DFT results

HfMgF<sub>6</sub> (space group C2/m, No. 12) by r²SCAN+D3(BJ)-ATM => static dielectric constant 5
rock-salt BaS (space group Fm-3m, No. 225) by revPBE+D3 => static dielectric constant 14; vs expt.: static permittivity = 11.3